DFT results

1. LiIn(CN$_2$)$_2$ in Pbcn, orthorhombic: r²SCAN vibrational contribution to the entropy at 50 K 9.6 J/(mol K), vibrational contribution to the entropy at 100 K 36.8 J/(mol K), vibrational contribution to the entropy at 200 K 96.0 J/(mol K), vibrational contribution to the entropy at 298 K 144.8 J/(mol K), vibrational contribution to the entropy at 600 K 250.4 J/(mol K), vibrational contribution to the entropy at 1000 K 339.2 J/(mol K)
2. Nb$_2$V$_2$C$_3$ in C2/m, monoclinic: r²SCAN vibrational contribution to the entropy at 50 K 3.5 J/(mol K), vibrational contribution to the entropy at 100 K 21.0 J/(mol K), vibrational contribution to the entropy at 200 K 68.6 J/(mol K), vibrational contribution to the entropy at 298 K 112.7 J/(mol K), vibrational contribution to the entropy at 600 K 213.5 J/(mol K), vibrational contribution to the entropy at 1000 K 297.5 J/(mol K)
3. Ni$_9$O$_{10}$ in P$\bar{1}$, triclinic: r²SCAN+U vibrational contribution to the entropy at 50 K 10 J/(mol K), vibrational contribution to the entropy at 100 K 59 J/(mol K), vibrational contribution to the entropy at 200 K 203 J/(mol K), vibrational contribution to the entropy at 298 K 338 J/(mol K), vibrational contribution to the entropy at 600 K 627 J/(mol K), vibrational contribution to the entropy at 1000 K 861 J/(mol K)
4. Sc$_3$SnS$_6$ in R$\bar{3}$, rhombohedral: r²SCAN vibrational contribution to the entropy at 50 K 21 J/(mol K), vibrational contribution to the entropy at 100 K 80 J/(mol K), vibrational contribution to the entropy at 200 K 197 J/(mol K), vibrational contribution to the entropy at 298 K 283 J/(mol K), vibrational contribution to the entropy at 600 K 449 J/(mol K), vibrational contribution to the entropy at 1000 K 574 J/(mol K)
5. Ba3MgUS6 in R-3c: r²SCAN+rVV10 vibrational contribution to the entropy at 50 K 44 J/(mol K), vibrational contribution to the entropy at 100 K 132 J/(mol K), vibrational contribution to the entropy at 200 K 276 J/(mol K), vibrational contribution to the entropy at 298 K 375 J/(mol K), vibrational contribution to the entropy at 600 K 560 J/(mol K), vibrational contribution to the entropy at 1000 K 700 J/(mol K)
6. ScPd in Pm$\bar{3}$m, cubic: r²SCAN vibrational contribution to the entropy at 50 K 12.6 J/(mol K), vibrational contribution to the entropy at 100 K 32.6 J/(mol K), vibrational contribution to the entropy at 200 K 61.6 J/(mol K), vibrational contribution to the entropy at 298 K 80.2 J/(mol K), vibrational contribution to the entropy at 600 K 114.4 J/(mol K), vibrational contribution to the entropy at 1000 K 139.6 J/(mol K)
7. vanadium aluminum carbide MAX phase (V2AlC) in P6$_3$/mmc, hexagonal: r²SCAN vibrational contribution to the entropy at 50 K 1.2 J/(mol K), vibrational contribution to the entropy at 100 K 10.0 J/(mol K), vibrational contribution to the entropy at 200 K 39.2 J/(mol K), vibrational contribution to the entropy at 298 K 66.0 J/(mol K), vibrational contribution to the entropy at 600 K 125.6 J/(mol K), vibrational contribution to the entropy at 1000 K 174.0 J/(mol K)
8. Mg3WO6 in R-3: r²SCAN vibrational contribution to the entropy at 50 K 8 J/(mol K), vibrational contribution to the entropy at 100 K 34 J/(mol K), vibrational contribution to the entropy at 200 K 105 J/(mol K), vibrational contribution to the entropy at 298 K 171 J/(mol K), vibrational contribution to the entropy at 600 K 318 J/(mol K), vibrational contribution to the entropy at 1000 K 438 J/(mol K)